Calculated properties

Task: estimate the r2SCAN result for Al1 B4 F1 O7 (space group Pmmn).
Answer: total spin moment 0.00 μB/formula unit

Q: What does HSE06 give for Cu4 Ni1 Pt5 (space group P4/mmm)?
A: The total spin moment is 1.53 μB/formula unit.

Q: What does r2SCAN give for monoclinic lithium manganese(III) oxide?
A: The total spin moment is 0.00 μB/formula unit.

Task: estimate the r2SCAN result for As1 Te1 Y1 (space group P4/nmm).
Answer: total spin moment 0.00 μB/formula unit